Simulation summary

Task: estimate the GGA-PBEsol result for intermetallic V3Cr3Pd2 (R32, No. 155).
Answer: cell volume (hexagonal axes, Z = 3) 309.1 Å³